Computed values

1. Mo2Ba5O10 (Cc): r²SCAN+U spontaneous polarisation 14.4 μC/cm², switching barrier upper bound 19.9 meV/atom
2. WBi2O6 (Cmc2_1): r2SCAN spontaneous polarisation 78.8 μC/cm², switching barrier upper bound 30.3 meV/atom, polar well depth upper bound 30.3 meV/atom, ideal switching field upper bound 7.0 MV/cm, non-polar reference's energy above the crystal 30.3 meV/atom [experiment: WBi2O6 (Pca21): spontaneous polarisation 42 μC/cm²]
3. NiVO3 (P-1): r²SCAN+U spontaneous polarisation 0.0 μC/cm²